Simulation summary

* La4O4Se3 in Amm2, electrons: HSE06 with spin–orbit coupling thermopower at 900 K for a doping level of 1e+18 cm⁻³ -646 μV/K, thermopower at 900 K for a doping level of 1e+19 cm⁻³ -449 μV/K, thermopower at 900 K for a doping level of 1e+20 cm⁻³ -259 μV/K, thermopower at 900 K for a doping level of 1e+21 cm⁻³ -93 μV/K
* brannerite-type magnesium metavanadate, electron carriers: r²SCAN with spin–orbit coupling thermopower at 900 K for a doping level of 1e+18 cm⁻³ -888 μV/K, thermopower at 900 K for a doping level of 1e+19 cm⁻³ -689 μV/K, thermopower at 900 K for a doping level of 1e+20 cm⁻³ -491 μV/K, thermopower at 900 K for a doping level of 1e+21 cm⁻³ -293 μV/K
* Ca3TeS2 in P-3m1, holes: HSE06 with spin–orbit coupling thermopower at 900 K for a doping level of 1e+18 cm⁻³ 574 μV/K, thermopower at 900 K for a doping level of 1e+19 cm⁻³ 376 μV/K, thermopower at 900 K for a doping level of 1e+20 cm⁻³ 184 μV/K, thermopower at 900 K for a doping level of 1e+21 cm⁻³ 65 μV/K
* Ba$_{3}$MoO$_{6}$ (barium molybdenum oxide) in C2/m, mobile holes (h⁺): HSE06 with spin–orbit coupling thermopower at 900 K for a doping level of 1e+18 cm⁻³ 769 μV/K, thermopower at 900 K for a doping level of 1e+19 cm⁻³ 571 μV/K, thermopower at 900 K for a doping level of 1e+20 cm⁻³ 375 μV/K, thermopower at 900 K for a doping level of 1e+21 cm⁻³ 197 μV/K
* In(TeO$_{3}$)Cl in P2$_{1}$/c, electron carriers: HSE06 with spin–orbit coupling thermopower at 900 K for a doping level of 1e+18 cm⁻³ -718 μV/K, thermopower at 900 K for a doping level of 1e+19 cm⁻³ -520 μV/K, thermopower at 900 K for a doping level of 1e+20 cm⁻³ -326 μV/K, thermopower at 900 K for a doping level of 1e+21 cm⁻³ -151 μV/K
* Lu(SeO$_{3}$)F in P2$_{1}$/m, electron carriers: HSE06 with spin–orbit coupling thermopower at 900 K for a doping level of 1e+18 cm⁻³ -711 μV/K, thermopower at 900 K for a doping level of 1e+19 cm⁻³ -513 μV/K, thermopower at 900 K for a doping level of 1e+20 cm⁻³ -317 μV/K, thermopower at 900 K for a doping level of 1e+21 cm⁻³ -139 μV/K
* BaAsF in Cmcm, mobile holes (h⁺): HSE06 with spin–orbit coupling thermopower at 900 K for a doping level of 1e+18 cm⁻³ 0 μV/K, thermopower at 900 K for a doping level of 1e+19 cm⁻³ 0 μV/K, thermopower at 900 K for a doping level of 1e+20 cm⁻³ 0 μV/K, thermopower at 900 K for a doping level of 1e+21 cm⁻³ -2 μV/K
* Ba$_{2}$Bi$_{2}$O$_{2}$S$_{3}$ in C2/m, electron carriers: r²SCAN with spin–orbit coupling thermopower at 900 K for a doping level of 1e+18 cm⁻³ -684 μV/K, thermopower at 900 K for a doping level of 1e+19 cm⁻³ -486 μV/K, thermopower at 900 K for a doping level of 1e+20 cm⁻³ -287 μV/K, thermopower at 900 K for a doping level of 1e+21 cm⁻³ -81 μV/K
* BaReH9 in P63/mmc, electrons: HSE06 with spin–orbit coupling thermopower at 900 K for a doping level of 1e+18 cm⁻³ -707 μV/K, thermopower at 900 K for a doping level of 1e+19 cm⁻³ -509 μV/K, thermopower at 900 K for a doping level of 1e+20 cm⁻³ -315 μV/K, thermopower at 900 K for a doping level of 1e+21 cm⁻³ -147 μV/K
* Bi$_{2}$MgO$_{4}$ (bismuth magnesium oxide) in C2/m, mobile holes (h⁺): r²SCAN with spin–orbit coupling thermopower at 900 K for a doping level of 1e+18 cm⁻³ 807 μV/K, thermopower at 900 K for a doping level of 1e+19 cm⁻³ 609 μV/K, thermopower at 900 K for a doping level of 1e+20 cm⁻³ 412 μV/K, thermopower at 900 K for a doping level of 1e+21 cm⁻³ 225 μV/K
* lithium nitridoborate (Li$_{3}$BN$_{2}$) in P2$_{1}$/c, electron carriers: r²SCAN with spin–orbit coupling thermopower at 900 K for a doping level of 1e+18 cm⁻³ -667 μV/K, thermopower at 900 K for a doping level of 1e+19 cm⁻³ -469 μV/K, thermopower at 900 K for a doping level of 1e+20 cm⁻³ -275 μV/K, thermopower at 900 K for a doping level of 1e+21 cm⁻³ -110 μV/K
* CuPt-ordered Ga$_{2}$AsP, electron carriers: HSE06 with spin–orbit coupling thermopower at 900 K for a doping level of 1e+18 cm⁻³ -667 μV/K, thermopower at 900 K for a doping level of 1e+19 cm⁻³ -471 μV/K, thermopower at 900 K for a doping level of 1e+20 cm⁻³ -287 μV/K, thermopower at 900 K for a doping level of 1e+21 cm⁻³ -133 μV/K
* Ca5Si2N6 in C2/m, holes: r²SCAN with spin–orbit coupling thermopower at 900 K for a doping level of 1e+18 cm⁻³ 757 μV/K, thermopower at 900 K for a doping level of 1e+19 cm⁻³ 559 μV/K, thermopower at 900 K for a doping level of 1e+20 cm⁻³ 361 μV/K, thermopower at 900 K for a doping level of 1e+21 cm⁻³ 167 μV/K
* CuInTeS in R3m, mobile holes (h⁺): HSE06 with spin–orbit coupling thermopower at 900 K for a doping level of 1e+18 cm⁻³ -31 μV/K, thermopower at 900 K for a doping level of 1e+19 cm⁻³ -30 μV/K, thermopower at 900 K for a doping level of 1e+20 cm⁻³ -25 μV/K, thermopower at 900 K for a doping level of 1e+21 cm⁻³ 43 μV/K
* RbSmSe$_{2}$ (rubidium samarium selenide) in R-3m, electron carriers: HSE06 thermopower at 900 K for a doping level of 1e+18 cm⁻³ -673 μV/K, thermopower at 900 K for a doping level of 1e+19 cm⁻³ -475 μV/K, thermopower at 900 K for a doping level of 1e+20 cm⁻³ -280 μV/K, thermopower at 900 K for a doping level of 1e+21 cm⁻³ -113 μV/K
* CaBiO$_{3}$ (calcium bismuth oxide) in R3, mobile holes (h⁺): r²SCAN with spin–orbit coupling (remark: The holes are so heavy that they may hop rather than move in bands, which the calculation assumes) thermopower at 900 K for a doping level of 1e+18 cm⁻³ 830 μV/K, thermopower at 900 K for a doping level of 1e+19 cm⁻³ 632 μV/K, thermopower at 900 K for a doping level of 1e+20 cm⁻³ 433 μV/K, thermopower at 900 K for a doping level of 1e+21 cm⁻³ 233 μV/K